First-principles data

RbVF4·2H2O in C2/c
functional: r²SCAN+U
vib. free energy (50 K): 141 meV per atom
vib. free energy (100 K): 139 meV per atom
vib. free energy (200 K): 128 meV per atom
vib. free energy (298 K): 112 meV per atom
vib. free energy (600 K): 30 meV per atom
vib. free energy (1000 K): -124 meV per atom

LaGa2Al2 in I4/mmm
functional: r2SCAN
vib. free energy (50 K): 31 meV per atom
vib. free energy (100 K): 27 meV per atom
vib. free energy (200 K): 8 meV per atom
vib. free energy (298 K): -22 meV per atom
vib. free energy (600 K): -156 meV per atom
vib. free energy (1000 K): -393 meV per atom